DFT results

Q: What does r²SCAN give for Cu2 Mg1 S1 Si1 Te3 (Cm)?
A: The NLO coefficient d_powder is 51.8 pm/V, the maximum SHG coefficient d for parallel pump and harmonic polarizations is 87.1 pm/V and the Miller δ is 0.123 pm/V.

Task: estimate the r²SCAN result for HgCd3Te4 (I-42m).
Answer: NLO coefficient d_powder 114 pm/V, maximum SHG coefficient d for parallel pump and harmonic polarizations 156 pm/V and Miller δ 0.250 pm/V

Task: estimate the r²SCAN result for InB5O8(OH)2 (C2).
Answer: NLO coefficient d_powder 0.37 pm/V, maximum SHG coefficient d for parallel pump and harmonic polarizations 0.53 pm/V and Miller δ 0.048 pm/V